First-principles data

## Co2HfGa [P4/mmm]
DFT-r2SCAN results
Re(ε) at 633 nm: 13
absorptive part ε_2 of the complex permittivity for 633 nm light: 16

## Ta3Ru5B2 [P4/mbm]
DFT-r2SCAN results
Re(ε) at 633 nm: 28
absorptive part ε_2 of the complex permittivity for 633 nm light: 24

## La₂Ag₃Au₄ [Fmmm, No. 69]
DFT-r2SCAN results
Re(ε) at 633 nm: -6.8
absorptive part ε_2 of the complex permittivity for 633 nm light: 13

## NbCo₄Ir [F4̄3m, No. 216]
DFT-r2SCAN results
Re(ε) at 633 nm: -0.25
absorptive part ε_2 of the complex permittivity for 633 nm light: 26

## Y₂Pt₄AlSn₃ [P4̄m2, No. 115]
DFT-r2SCAN results
Re(ε) at 633 nm: -2.6
absorptive part ε_2 of the complex permittivity for 633 nm light: 9.3

## Mn₂RuAl [F4̄3m, No. 216]
DFT-r2SCAN results
Re(ε) at 633 nm: 8.2
absorptive part ε_2 of the complex permittivity for 633 nm light: 26

## Pt3Ga7 [Im-3m]
DFT-r2SCAN results
Re(ε) at 633 nm: -0.69
absorptive part ε_2 of the complex permittivity for 633 nm light: 23

## Hf3PdN [Cmcm]
DFT-r2SCAN results
Re(ε) at 633 nm: -0.29
absorptive part ε_2 of the complex permittivity for 633 nm light: 20